PBEsol+U+SOC predicts that YPdZn₂Al intermetallic (space group No. 44) has a calculated band gap of 0.00 eV.